Computed values

r2SCAN predicts that stumpflite (PtSb) has a volume of the conventional unit cell of 83.52 Å³, a number of atoms in the cell of 4 and a volume per atom of 20.88 Å³.